## Ag2AuZn6 (C2/m)
r2SCAN meta-GGA results
states at the Fermi level per eV per atom of its element (Ag 4d): 0.033
states at the Fermi level per eV per atom of its element (Au 5d): 0.054
states at the Fermi level per eV per atom of its element (Zn 3d): 0.005

## Y2NiSi (Amm2)
r2SCAN meta-GGA results
states at the Fermi level per eV per atom of its element (Y 4d): 0.69
states at the Fermi level per eV per atom of its element (Ni 3d): 0.51
states at the Fermi level per eV per atom of its element (Si 3p): 0.54

## Ca2Rh5SiB2 (P4/mbm)
r2SCAN meta-GGA results
states at the Fermi level per eV per atom of its element (Ca 3d): 0.088
states at the Fermi level per eV per atom of its element (Rh 4d): 0.29
states at the Fermi level per eV per atom of its element (Si 3p): 0.15
states at the Fermi level per eV per atom of its element (B 2p): 0.10

## W2Ir2PtB5 (Imm2)
r2SCAN meta-GGA results
states at the Fermi level per eV per atom of its element (W 5d): 0.61
states at the Fermi level per eV per atom of its element (Ir 5d): 0.53
states at the Fermi level per eV per atom of its element (Pt 5d): 0.44
states at the Fermi level per eV per atom of its element (B 2p): 0.084

## NdCrGe3 (P63/mmc)
r2SCAN meta-GGA results
states at the Fermi level per eV per atom of its element (Nd 5d): 0.22
states at the Fermi level per eV per atom of its element (Cr 3d): 0.42
states at the Fermi level per eV per atom of its element (Ge 4s): 0.030
states at the Fermi level per eV per atom of its element (Ge 4p): 0.13

## IrO2 (P42/mnm)
r2SCAN meta-GGA results
states at the Fermi level per eV per atom of its element (Ir 5d): 0.79
states at the Fermi level per eV per atom of its element (O 2p): 0.29

## Ba2CdRuO6 (C2/m)
r2SCAN meta-GGA results
states at the Fermi level per eV per atom of its element (Ba 5d): 0.13
states at the Fermi level per eV per atom of its element (Cd 4d): 0.021
states at the Fermi level per eV per atom of its element (Ru 4d): 2.83
states at the Fermi level per eV per atom of its element (O 2p): 0.69

## MgPdCuAu (F-43m)
r2SCAN meta-GGA results
states at the Fermi level per eV per atom of its element (Pd 4d): 0.22
states at the Fermi level per eV per atom of its element (Cu 3d): 0.10
states at the Fermi level per eV per atom of its element (Au 5d): 0.072

## Zr2ZnN (P63/mmc)
r2SCAN meta-GGA results
states at the Fermi level per eV per atom of its element (Zr 4d): 0.59
states at the Fermi level per eV per atom of its element (Zn 3d): 0.016
states at the Fermi level per eV per atom of its element (N 2p): 0.069

## YCuGa (P-6m2)
r2SCAN meta-GGA results
states at the Fermi level per eV per atom of its element (Y 4d): 0.78
states at the Fermi level per eV per atom of its element (Cu 3d): 0.097
states at the Fermi level per eV per atom of its element (Ga 4s): 0.016
states at the Fermi level per eV per atom of its element (Ga 4p): 0.43

## LiMg2Ag (Fm-3m)
r2SCAN meta-GGA results
states at the Fermi level per eV per atom of its element (Ag 4d): 0.025

## CuTaNbS4 (P3m1)
r2SCAN+rVV10 results
states at the Fermi level per eV per atom of its element (Cu 3d): 0.081
states at the Fermi level per eV per atom of its element (Ta 5d): 1.03
states at the Fermi level per eV per atom of its element (Nb 4d): 0.59
states at the Fermi level per eV per atom of its element (S 3p): 0.11

## Mg17Ga12 (I-43m)
r2SCAN meta-GGA results
states at the Fermi level per eV per atom of its element (Ga 4s): 0.10
states at the Fermi level per eV per atom of its element (Ga 4p): 0.30

## Sc4Hf2Sn3C3 (C2/c)
r2SCAN meta-GGA results
states at the Fermi level per eV per atom of its element (Sc 3d): 0.44
states at the Fermi level per eV per atom of its element (Hf 5d): 0.45
states at the Fermi level per eV per atom of its element (Sn 5s): 0.026
states at the Fermi level per eV per atom of its element (Sn 5p): 0.20
states at the Fermi level per eV per atom of its element (C 2p): 0.035

## La6Pt3Ag (P2_1/m)
r2SCAN meta-GGA results
states at the Fermi level per eV per atom of its element (La 5d): 1.20
states at the Fermi level per eV per atom of its element (La 4f): 0.12
states at the Fermi level per eV per atom of its element (Pt 5d): 0.082
states at the Fermi level per eV per atom of its element (Ag 4d): 0.042

## NiAl6Si2 (P-62m)
r2SCAN meta-GGA results
states at the Fermi level per eV per atom of its element (Ni 3d): 0.29
states at the Fermi level per eV per atom of its element (Al 3p): 0.21
states at the Fermi level per eV per atom of its element (Si 3p): 0.17

## Li2Pd3Al (P-3m1)
r2SCAN meta-GGA results
states at the Fermi level per eV per atom of its element (Pd 4d): 0.081
states at the Fermi level per eV per atom of its element (Al 3p): 0.34

## Sr3Pd2Bi4 (C2/m)
r2SCAN+rVV10 results
states at the Fermi level per eV per atom of its element (Sr 4d): 0.12
states at the Fermi level per eV per atom of its element (Pd 4d): 0.13
states at the Fermi level per eV per atom of its element (Bi 6s): 0.013
states at the Fermi level per eV per atom of its element (Bi 6p): 0.27

## Sc6Rh2Ga (Immm)
r2SCAN meta-GGA results
states at the Fermi level per eV per atom of its element (Sc 3d): 1.03
states at the Fermi level per eV per atom of its element (Rh 4d): 0.18
states at the Fermi level per eV per atom of its element (Ga 4s): 0.025
states at the Fermi level per eV per atom of its element (Ga 4p): 0.33

## Co3PtAl4 (P4/mmm)
r2SCAN meta-GGA results
states at the Fermi level per eV per atom of its element (Pt 5d): 0.22
states at the Fermi level per eV per atom of its element (Co 3d): 0.31
states at the Fermi level per eV per atom of its element (Al 3p): 0.13

## ZrTiMnIr (F-43m)
r2SCAN meta-GGA results
states at the Fermi level per eV per atom of its element (Zr 4d): 0.17
states at the Fermi level per eV per atom of its element (Ti 3d): 0.21
states at the Fermi level per eV per atom of its element (Mn 3d): 0.24
states at the Fermi level per eV per atom of its element (Ir 5d): 0.068

## Co2Ni3Rh2 (C2/m)
r2SCAN meta-GGA results
states at the Fermi level per eV per atom of its element (Co 3d): 1.05
states at the Fermi level per eV per atom of its element (Ni 3d): 0.98
states at the Fermi level per eV per atom of its element (Rh 4d): 0.71

## famatinite Cu3SbS4 (I-42m)
r2SCAN meta-GGA results
states at the Fermi level per eV per atom of its element (Cu 3d): 0.12
states at the Fermi level per eV per atom of its element (Sb 5s): 0.076
states at the Fermi level per eV per atom of its element (Sb 5p): 0.009
states at the Fermi level per eV per atom of its element (S 3p): 0.13

## Sc4CoIr2 (R-3m)
r2SCAN meta-GGA results
states at the Fermi level per eV per atom of its element (Sc 3d): 0.52
states at the Fermi level per eV per atom of its element (Co 3d): 0.44
states at the Fermi level per eV per atom of its element (Ir 5d): 0.13

## MnCu5 (Cmmm)
r2SCAN meta-GGA results
states at the Fermi level per eV per atom of its element (Mn 3d): 0.39
states at the Fermi level per eV per atom of its element (Cu 3d): 0.097

## Mg2Ag5 (C2/c)
r2SCAN meta-GGA results
states at the Fermi level per eV per atom of its element (Ag 4d): 0.030

## CrPd3Cu2 (Cmmm)
r2SCAN meta-GGA results
states at the Fermi level per eV per atom of its element (Cr 3d): 0.94
states at the Fermi level per eV per atom of its element (Pd 4d): 0.41
states at the Fermi level per eV per atom of its element (Cu 3d): 0.19

## SrPd4Si12 (Im-3)
r2SCAN meta-GGA results
states at the Fermi level per eV per atom of its element (Sr 4d): 0.26
states at the Fermi level per eV per atom of its element (Pd 4d): 0.099
states at the Fermi level per eV per atom of its element (Si 3p): 0.53

## MgZrGe (Pnma)
r2SCAN meta-GGA results
states at the Fermi level per eV per atom of its element (Zr 4d): 0.77
states at the Fermi level per eV per atom of its element (Ge 4s): 0.010
states at the Fermi level per eV per atom of its element (Ge 4p): 0.15

## SrY4Rh5 (P4/mmm)
r2SCAN meta-GGA results
states at the Fermi level per eV per atom of its element (Sr 4d): 0.33
states at the Fermi level per eV per atom of its element (Y 4d): 0.29
states at the Fermi level per eV per atom of its element (Rh 4d): 0.37

## WPt9Zn2 (P4/mmm)
r2SCAN meta-GGA results
states at the Fermi level per eV per atom of its element (W 5d): 0.70
states at the Fermi level per eV per atom of its element (Pt 5d): 0.65
states at the Fermi level per eV per atom of its element (Zn 3d): 0.008

## Mo5Cr11 (Pm)
r2SCAN meta-GGA results
states at the Fermi level per eV per atom of its element (Mo 4d): 0.18
states at the Fermi level per eV per atom of its element (Cr 3d): 0.17